r2SCAN with spin–orbit coupling gives LiSrBrCl$_{2}$ [P2$_{1}$/m] a valence-band spin splitting Δ$_{v}$ of 0.00 meV, a linear spin-splitting coefficient for holes of 0.00 eV Å, a conduction-band spin splitting Δ$_{c}$ of 0.00 meV and a k-linear conduction-band spin-splitting coefficient of 0.00 eV Å.
r2SCAN with spin–orbit coupling predicts that ordered MgTe$_{0.5}$Se$_{0.5}$ [P3m1] has a valence-band spin splitting Δ$_{v}$ of 0.00 meV and a conduction-band spin splitting Δ$_{c}$ of 0.00 meV.
r2SCAN with spin–orbit coupling predicts that C$_{38}$H$_{28}$N$_{2}$O$_{8}$ [P$\bar{1}$] has a valence-band spin splitting Δ$_{v}$ of 0.00 meV, a linear spin-splitting coefficient for holes of 0.00 eV Å, a conduction-band spin splitting Δ$_{c}$ of 0.00 meV and a k-linear conduction-band spin-splitting coefficient of 0.00 eV Å.
r2SCAN with spin–orbit coupling gives ordered ZnSn$_{0.5}$Ge$_{0.5}$N$_{2}$ [I$\bar{4}$] a valence-band spin splitting Δ$_{v}$ of 0.00 meV, a linear spin-splitting coefficient for holes of 0.09 eV Å and a conduction-band spin splitting Δ$_{c}$ of 0.00 meV.
r2SCAN with spin–orbit coupling gives C$_{15}$H$_{19}$CoO [P$\bar{1}$] a valence-band spin splitting Δ$_{v}$ of 0.00 meV, a linear spin-splitting coefficient for holes of 0.00 eV Å, a conduction-band spin splitting Δ$_{c}$ of 0.00 meV and a k-linear conduction-band spin-splitting coefficient of 0.00 eV Å.
r2SCAN with spin–orbit coupling gives K2NaScAs2 [Ibam] a valence-band spin splitting Δ$_{v}$ of 0.00 meV, a linear spin-splitting coefficient for holes of 0.00 eV Å, a conduction-band spin splitting Δ$_{c}$ of 0.00 meV and a k-linear conduction-band spin-splitting coefficient of 0.00 eV Å.
r2SCAN with spin–orbit coupling gives K$_{2}$SnCl$_{4}$F$_{2}$ [C2/m] a valence-band spin splitting Δ$_{v}$ of 0.00 meV, a linear spin-splitting coefficient for holes of 0.00 eV Å, a conduction-band spin splitting Δ$_{c}$ of 0.00 meV and a k-linear conduction-band spin-splitting coefficient of 0.00 eV Å.
r2SCAN with spin–orbit coupling gives NaBeF$_{3}$ [C2/c] a valence-band spin splitting Δ$_{v}$ of 0.00 meV, a linear spin-splitting coefficient for holes of 0.00 eV Å, a conduction-band spin splitting Δ$_{c}$ of 0.00 meV and a k-linear conduction-band spin-splitting coefficient of 0.00 eV Å.
r2SCAN with spin–orbit coupling gives GaSnIrS$_{2}$ [Cm] a valence-band spin splitting Δ$_{v}$ of 22 meV, a linear spin-splitting coefficient for holes of 0.36 eV Å, a conduction-band spin splitting Δ$_{c}$ of 67 meV and a k-linear conduction-band spin-splitting coefficient of 0.53 eV Å.
r2SCAN with spin–orbit coupling predicts that CsSrInBr$_{6}$ [P312] has a valence-band spin splitting Δ$_{v}$ of 84 meV and a conduction-band spin splitting Δ$_{c}$ of 0.00 meV.
r2SCAN with spin–orbit coupling gives RbCu$_{3}$S$_{2}$ [C2/m] a valence-band spin splitting Δ$_{v}$ of 0.00 meV, a linear spin-splitting coefficient for holes of 0.00 eV Å, a conduction-band spin splitting Δ$_{c}$ of 0.00 meV and a k-linear conduction-band spin-splitting coefficient of 0.00 eV Å.
r2SCAN with spin–orbit coupling gives Ge$_{2}$Ta$_{2}$O$_{7}$ [Cmc2$_{1}$] a valence-band spin splitting Δ$_{v}$ of 2 meV, a conduction-band spin splitting Δ$_{c}$ of 13 meV and a k-linear conduction-band spin-splitting coefficient of 0.16 eV Å.
r2SCAN with spin–orbit coupling gives Ca$_{3}$GaN$_{3}$ [Cmcm] a valence-band spin splitting Δ$_{v}$ of 0.00 meV, a linear spin-splitting coefficient for holes of 0.00 eV Å, a conduction-band spin splitting Δ$_{c}$ of 0.00 meV and a k-linear conduction-band spin-splitting coefficient of 0.00 eV Å.
r2SCAN with spin–orbit coupling predicts that Ba$_{2}$ZrSeS$_{3}$ [Immm] has a valence-band spin splitting Δ$_{v}$ of 0.00 meV, a linear spin-splitting coefficient for holes of 0.00 eV Å, a conduction-band spin splitting Δ$_{c}$ of 0.00 meV and a k-linear conduction-band spin-splitting coefficient of 0.00 eV Å.
r2SCAN with spin–orbit coupling gives GeSe [R3m] a valence-band spin splitting Δ$_{v}$ of 130 meV, a conduction-band spin splitting Δ$_{c}$ of 9 meV and a k-linear conduction-band spin-splitting coefficient of 0.48 eV Å.
r2SCAN with spin–orbit coupling predicts that Cs$_{2}$HgCl$_{4}$ [Pnma] has a valence-band spin splitting Δ$_{v}$ of 0.00 meV, a linear spin-splitting coefficient for holes of 0.00 eV Å, a conduction-band spin splitting Δ$_{c}$ of 0.00 meV and a k-linear conduction-band spin-splitting coefficient of 0.00 eV Å.
r2SCAN with spin–orbit coupling gives ordered Rb$_{1.5}$K$_{0.5}$ZnPb [Pm] a valence-band spin splitting Δ$_{v}$ of 17 meV, a conduction-band spin splitting Δ$_{c}$ of 41 meV and a k-linear conduction-band spin-splitting coefficient of 0.81 eV Å.
r2SCAN with spin–orbit coupling gives AgGaSeS [Cc] a valence-band spin splitting Δ$_{v}$ of 14 meV, a linear spin-splitting coefficient for holes of 0.25 eV Å, a conduction-band spin splitting Δ$_{c}$ of 0.00 meV and a k-linear conduction-band spin-splitting coefficient of 0.14 eV Å.
r2SCAN with spin–orbit coupling predicts that C$_{10}$H$_{12}$O$_{3}$N$_{2}$ [P1] has a valence-band spin splitting Δ$_{v}$ of 0.00 meV and a conduction-band spin splitting Δ$_{c}$ of 0.00 meV.
r2SCAN with spin–orbit coupling gives C$_{7}$H$_{8}$AuBrN$_{2}$ [P$\bar{1}$] a valence-band spin splitting Δ$_{v}$ of 0.00 meV, a linear spin-splitting coefficient for holes of 0.00 eV Å, a conduction-band spin splitting Δ$_{c}$ of 0.00 meV and a k-linear conduction-band spin-splitting coefficient of 0.00 eV Å.
r2SCAN with spin–orbit coupling predicts that SrScH$_{5}$ [C2/c] has a valence-band spin splitting Δ$_{v}$ of 0.00 meV, a linear spin-splitting coefficient for holes of 0.00 eV Å, a conduction-band spin splitting Δ$_{c}$ of 0.00 meV and a k-linear conduction-band spin-splitting coefficient of 0.00 eV Å.
r2SCAN with spin–orbit coupling gives Cs$_{2}$Se$_{4}$S [P$\bar{1}$] a valence-band spin splitting Δ$_{v}$ of 0.00 meV, a linear spin-splitting coefficient for holes of 0.00 eV Å, a conduction-band spin splitting Δ$_{c}$ of 0.00 meV and a k-linear conduction-band spin-splitting coefficient of 0.00 eV Å.
r2SCAN with spin–orbit coupling gives ordered Hf$_{0.75}$Ti$_{0.25}$Se$_{2}$ [R$\bar{3}$m] a valence-band spin splitting Δ$_{v}$ of 0.00 meV, a linear spin-splitting coefficient for holes of 0.00 eV Å, a conduction-band spin splitting Δ$_{c}$ of 0.00 meV and a k-linear conduction-band spin-splitting coefficient of 0.00 eV Å.
r2SCAN with spin–orbit coupling predicts that BaLaIO$_{6}$ [P312] has a valence-band spin splitting Δ$_{v}$ of 0.00 meV and a conduction-band spin splitting Δ$_{c}$ of 0.00 meV.